We ran r2SCAN meta-GGA on BaBe2Ge2O7 (Pmn21) and found that its magnitude of C$_{Q}$(Be) is 0.266 MHz, its highest zero-field quadrupole resonance frequency of the Be nuclei is 0.140 MHz, its main component V$_{zz}$ of the EFG tensor at Ge is 6.27 ×10²¹ V/m², its (V$_{xx}$ − V$_{yy}$)/V$_{zz}$ at the Ge site is 0.61, its magnitude of C$_{Q}$(Ge) is 29.7 MHz and its highest zero-field quadrupole resonance frequency of the Ge nuclei is 4.80 MHz.

When Mo$_{3}$Ta$_{5}$ (P4/mmm) is calculated with r2SCAN meta-GGA, the mean atomic volume is 16.9 Å³/atom.